r2SCANh run on tetragonal ordered In0.5Al0.5P (I-42d) finished: volume of the conventional unit cell (16 atoms) = 364.5 Å³
r2SCAN+rVV10 run on orthorhombic HfGeSi (Cmcm) finished: volume of the conventional unit cell (Z = 4) = 202.6 Å³
PBEsol run on monoclinic BaRa3Pd2O6 (C2) finished: volume of the conventional unit cell = 431.2 Å³, number of formula units Z = 2
r2SCAN+rVV10 run on orthorhombic Pb3CdZn2O6(OH)6 (Pnc2) finished: volume of the conventional unit cell = 479.5 Å³, number of atoms in the cell = 48
MEAM (force field) run on orthorhombic NiFe (Pmmn) finished: volume of the conventional unit cell (Z = 2) = 45.98 Å³
PET-OMat-S (machine-learned potential) run on cubic Pd2AgLi (Fm-3m) finished: volume of the conventional unit cell (16 atoms) = 248.2 Å³
GAM run on hexagonal Cu6AlSn (P-6m2) finished: volume of the conventional unit cell (8 atoms) = 110.9 Å³
r2SCAN run on In2LuAlSe6 (R3) finished: volume of the conventional unit cell (hexagonal axes, Z = 3) = 741.7 Å³